Crystal, Symmetry, System, Method, Zero-phonon energy for hole capture at a centre of charge -1 [eV], "Relaxation energy E_rel (hole capture, initial charge -1) [eV]", Mean energy of the phonons coupled to hole capture by a centre of charge -1 [meV], Classical hole capture barrier (q = -1) [eV], Emission maximum assuming radiative hole capture by a center of charge -1 [eV], Emission bandwidth at 300 K for hole capture by a center of charge -1 [eV]
Cs3B6H12Se4Br, P63mc, "Si on B's site, site 6c at 0.44 0.56 0.67", r²SCAN with HSE06 band edges, 3.01, 1.32, 53, 0.54, 1.69, 0.71